[DFT-r2SCAN] Sr2HfO4 (space group Pbam): bulk modulus = 122 GPa
[DFT-r2SCAN] BaSn(SO4)2 (space group P-3): bulk modulus = 27 GPa